Simulation summary

Al3CuY4 (P4/mmm)
functional: r²SCAN
volume of the conventional unit cell: 182.7 Å³
number of formula units Z: 1
volume per atom: 22.84 Å³